Calculated properties

1. Sr<sub>2</sub>CuAu<sub>3</sub>Sb<sub>4</sub> [P-4m2]: r²SCAN+rVV10 quadrupole coupling size (Cu) 5.91 MHz, highest NQR line (Cu) 2.96 MHz
2. ScPdAs [Pnma]: r2SCAN quadrupole coupling size (As) 67.6 MHz, highest NQR line (As) 34.1 MHz
3. Sc<sub>5</sub>CoPt<sub>2</sub>In<sub>2</sub> [P4/mbm]: r2SCAN quadrupole coupling size (In) 86.1 MHz, highest NQR line (In) 14.1 MHz
4. KBiS2 [R-3m]: r²SCAN+rVV10 quadrupole coupling size (Bi) 29.0 MHz, highest NQR line (Bi) 4.83 MHz, field gradient Vzz (S) -0.97 ×10²¹ V/m², field gradient's asymmetry (S) 0.00, quadrupole coupling size (S) 1.62 MHz, highest NQR line (S) 0.811 MHz
5. Cs<sub>2</sub>Pt(IO<sub>3</sub>)<sub>6</sub> [R-3]: r2SCAN quadrupole coupling size (I) 895 MHz, highest NQR line (I) 263 MHz
6. GdCuOS [P4/nmm]: r2SCAN quadrupole coupling size (Cu) 0.225 MHz, highest NQR line (Cu) 0.112 MHz, field gradient Vzz (O) 1.13 ×10²¹ V/m², field gradient's asymmetry (O) 0.00, quadrupole coupling size (O) 0.697 MHz, highest NQR line (O) 0.209 MHz
7. Au<sub>2</sub>ZnAl [Cm]: r2SCAN quadrupole coupling size (Al) 4.33 MHz, highest NQR line (Al) 1.26 MHz
8. SrZnGaAl<sub>2</sub> [Imm2]: r2SCAN quadrupole coupling size (Zn) 10.1 MHz, highest NQR line (Zn) 3.03 MHz, field gradient Vzz (Ga) 2.29 ×10²¹ V/m², field gradient's asymmetry (Ga) 0.54, quadrupole coupling size (Ga) 9.46 MHz, highest NQR line (Ga) 4.96 MHz
9. Th<sub>2</sub>CoNiSi<sub>4</sub> [Amm2]: r2SCAN quadrupole coupling size (Ni) 0.291 MHz, highest NQR line (Ni) 0.149 MHz
10. LaRh<sub>5</sub>As<sub>2</sub> [Immm]: r2SCAN quadrupole coupling size (As) 77.5 MHz, highest NQR line (As) 38.8 MHz
11. C<sub>16</sub>H<sub>14</sub>Br<sub>2</sub>CuN<sub>2</sub>O<sub>4</sub> [C2/c]: r²SCAN+rVV10 quadrupole coupling size (Cu) 26.2 MHz, highest NQR line (Cu) 14.5 MHz, field gradient Vzz (Br) 74.0 ×10²¹ V/m², field gradient's asymmetry (Br) 0.07, quadrupole coupling size (Br) 552 MHz, highest NQR line (Br) 276 MHz
12. K<sub>2</sub>GaI<sub>5</sub> [I4mm]: r²SCAN+rVV10 quadrupole coupling size (Ga) 5.00 MHz, highest NQR line (Ga) 2.50 MHz